First-principles data

Crystal & Space group & Case & Functional & Remark & Result & experimental value \\
\hline
tungstenite (WS$_2$) & P6$_3$/mmc & Zr on the W site, under the most favorable growth conditions for the defect & r2SCAN+rVV10 with HSE06 band edges & further charges may be stable & formation energy with the Fermi level at midgap 1.14 eV & - \\
Ga$_2$Te$_3$ & P2$_1$/c & - & HSE06 & - & calculated band-gap energy 1.56 eV & Ga2Te3 (sphalerite, F-43m): band gap = 1.35 eV (298 K) \\
Ru$_5$Ge & P2/m & - & HISS & - & bulk modulus B 307 GPa & - \\
Y2FeB & R3m & - & r2SCAN+rVV10 & - & elastic stiffness C11 109 GPa; elastic stiffness C12 64.5 GPa; elastic stiffness C13 22.3 GPa; elastic stiffness C33 109 GPa; elastic stiffness C44 13.9 GPa; elastic stiffness C14 6.1 GPa & - \\